Computed values

Within PBEsol, monoclinic CsO2I (space group C2/c) is found to have a ⟨dNN⟩ (Cs site, 6-fold coordination) of 3.137 Å.